Calculated properties

## Y₂ScAlO (No. 123)
r²SCAN results
E_above_hull: 14 meV/atom
E_coh per atom: 5.24 eV per atom
electronic density of states at the Fermi level N(E_F): 0.71 per eV per atom
unrenormalised electronic heat capacity coefficient: 8.35 mJ/(mol K²)
mass density: 4.49 g/cm^3

## Sc₂MgMnC (No. 123)
r²SCAN results
E_above_hull: 23 meV/atom
E_coh per atom: 4.46 eV per atom
electronic density of states at the Fermi level N(E_F): 0.60 per eV per atom
unrenormalised electronic heat capacity coefficient: 7.10 mJ/(mol K²)
mass density: 3.54 g/cm^3

## Ti₅Ru₆Al (No. 71)
r²SCAN results
E_above_hull: 0.0 meV/atom
E_coh per atom: 6.26 eV per atom
electronic density of states at the Fermi level N(E_F): 0.23 per eV per atom
unrenormalised electronic heat capacity coefficient: 6.5 mJ/(mol K²)
mass density: 8.49 g/cm^3

## Ni₃Zn (No. 59)
r²SCAN results
E_above_hull: 37 meV/atom
E_coh per atom: 3.95 eV per atom
electronic density of states at the Fermi level N(E_F): 0.95 per eV per atom
unrenormalised electronic heat capacity coefficient: 8.92 mJ/(mol K²)
mass density: 9.08 g/cm^3

## SrIr₂Si₂ (No. 70)
r²SCAN results
E_above_hull: 10 meV/atom
E_coh per atom: 6.03 eV per atom
electronic density of states at the Fermi level N(E_F): 0.25 per eV per atom
unrenormalised electronic heat capacity coefficient: 2.95 mJ/(mol K²)
mass density: 9.10 g/cm^3
formation energy per atom including spin-orbit coupling: -0.939 eV per atom

## Sc₅PtGa₄ (No. 123)
r²SCAN results
E_above_hull: 47 meV/atom
E_coh per atom: 4.50 eV per atom
electronic density of states at the Fermi level N(E_F): 0.36 per eV per atom
unrenormalised electronic heat capacity coefficient: 8.4 mJ/(mol K²)
mass density: 6.29 g/cm^3
formation energy per atom including spin-orbit coupling: -0.773 eV per atom

## ZrPtAl (No. 189)
r²SCAN results
E_above_hull: 0.0 meV/atom
E_coh per atom: 6.13 eV per atom
electronic density of states at the Fermi level N(E_F): 0.65 per eV per atom
unrenormalised electronic heat capacity coefficient: 4.59 mJ/(mol K²)
mass density: 9.78 g/cm^3
formation energy per atom including spin-orbit coupling: -1.146 eV per atom

## Cr3GaCN (P-3m1)
r²SCAN results
E_above_hull: 36 meV/atom
E_coh per atom: 4.61 eV per atom
electronic density of states at the Fermi level N(E_F): 0.44 per eV per atom
unrenormalised electronic heat capacity coefficient: 6.18 mJ/(mol K²)
mass density: 6.48 g/cm^3

## Ti₄PdIn (No. 123)
r²SCAN results
E_above_hull: 22 meV/atom
E_coh per atom: 4.52 eV per atom
electronic density of states at the Fermi level N(E_F): 0.61 per eV per atom
unrenormalised electronic heat capacity coefficient: 8.64 mJ/(mol K²)
mass density: 6.63 g/cm^3

## LaZn2AsN (Cmcm)
r²SCAN results
E_above_hull: 68 meV/atom
E_coh per atom: 3.62 eV per atom
electronic density of states at the Fermi level N(E_F): 0.14 per eV per atom
unrenormalised electronic heat capacity coefficient: 1.65 mJ/(mol K²)
mass density: 6.96 g/cm^3

## ZrGa₂Al₃ (No. 15)
r²SCAN results
E_above_hull: 86 meV/atom
E_coh per atom: 3.98 eV per atom
electronic density of states at the Fermi level N(E_F): 0.34 per eV per atom
unrenormalised electronic heat capacity coefficient: 4.74 mJ/(mol K²)
mass density: 5.09 g/cm^3

## Rh₃Sb₂As₂ (No. 14)
r²SCAN results
E_above_hull: 98 meV/atom
E_coh per atom: 4.33 eV per atom
electronic density of states at the Fermi level N(E_F): 0.54 per eV per atom
unrenormalised electronic heat capacity coefficient: 8.96 mJ/(mol K²)
mass density: 8.67 g/cm^3
formation energy per atom including spin-orbit coupling: -0.446 eV per atom